Calculated properties

| Formula | Symmetry | Functional | Electronic heat capacity coefficient γ [mJ/(mol K²)] |
|---|---|---|---|
| VWC | P31m | PBEsol+DMFT | 4.803 |